compound & symmetry & system & method & result & experiment \\
\hline
V$_{4}$SiC$_{2}$As & P-6m2, no. 187 & - & r²SCAN & 11 component of the elastic stiffness tensor in Voigt notation 315 GPa; 12 component of the elastic stiffness tensor in Voigt notation 142 GPa; 13 component of the elastic stiffness tensor in Voigt notation 174 GPa; 33 component of the elastic stiffness tensor in Voigt notation 327 GPa; 44 component of the elastic stiffness tensor in Voigt notation 187 GPa & - \\
ScSbSe$_{2}$S & I4/m, no. 87 & - & HSE06 & calculated energy band gap 1.8 eV & - \\
BaCO$_{3}$ & R3m, no. 160 & - & r2SCAN shifted to the HSE06 gap & n$_{⊥c}$ (λ = 589 nm) 1.74; n$_{c}$(589 nm) 1.57 & BaCO3 (Pnma): refractive index 1.6 (pigment); BaCO3 (aragonite type, Pnma): refractive index 1.62 (average over the principal directions) \\
AlSiSe3 & P-31m & Sb on Se's site & r2SCAN+rVV10 with HSE06 band edges & spectral width of the emission at T = 300 K (h⁺ capture, initial q = -1) 0.37 eV & - \\